DFT results

[PBEsol+DMFT] TaNbSe [P4/nmm]: Sommerfeld coefficient γ = 4.941 mJ/(mol K²)
[PBEsol+DMFT] Fe5Ni [C2/m] (remark: not the ground state): Sommerfeld coefficient γ = 45.480 mJ/(mol K²)
[PBEsol+DMFT] intermetallic Sc2Fe3Al [#194]: Sommerfeld coefficient γ = 69.66 mJ/(mol K²)
[PBEsol+DMFT] Hf4RhCd [P4/mmm], on the lattice of Hf4RhIn: Sommerfeld coefficient γ = 10.008 mJ/(mol K²)
[PBEsol+DMFT] intermetallic Co3AgCu2 [#6]: Sommerfeld coefficient γ = 169.80 mJ/(mol K²)
[PBEsol+DMFT] intermetallic Pt4Ni3Sn [#139], (100) slab, 3.9 Å thick layer: Sommerfeld coefficient γ = 92.80 mJ/(mol K²)
[PBEsol+DMFT] Ti2PSb [#194]: Sommerfeld coefficient γ = 4.356 mJ/(mol K²)
[PBEsol+DMFT] intermetallic IrCo2NiGa4 [#166], (10-10) slab, 3.6 Å thick layer: Sommerfeld coefficient γ = 66.256 mJ/(mol K²)
[PBEsol+DMFT] Ru3Ge [Fm-3m]: Sommerfeld coefficient γ = 31.268 mJ/(mol K²)
[PBEsol+DMFT] nickel germanide Ni5Ge [#65], lattice fixed to that of Ni5Si: Sommerfeld coefficient γ = 28.230 mJ/(mol K²)
[PBEsol+DMFT] Co8PtIr [P3m1]: Sommerfeld coefficient γ = 168.8 mJ/(mol K²)
[PBEsol+DMFT] C54 TiGe2 [#70]: Sommerfeld coefficient γ = 2.871 mJ/(mol K²)